Calculated properties

Calculations on cubic Fe3Al (triiron aluminide) (Fm-3m) with Meep, on r2SCAN yield a wire-grid PER at 248 nm of 20.4 dB and a wire-grid polarizer transmittance at 248 nm of 43 %. Calculations on orthorhombic AlGaNiO4 (Imma) (gap: G0W0, wavelength: 248, period: 100, width: 30, height: 150) with Meep, on r2SCAN with the gap of VASP's G0W0@r2SCAN yield a wire-grid PER at 248 nm of 5.8 dB and a wire-grid polarizer transmittance at 248 nm of 78 %. Calculations on monoclinic AlBiBa2Te3Se2 (P21/c) with Meep, on r2SCAN with the gap of HSE06 yield a wire-grid PER at 248 nm of 48.8 dB and a wire-grid polarizer transmittance at 248 nm of 40 %. Calculations on A15 V3As (Pm-3n) with Meep, on r2SCAN yield a wire-grid PER at 248 nm of 29.5 dB and a wire-grid polarizer transmittance at 248 nm of 46 %.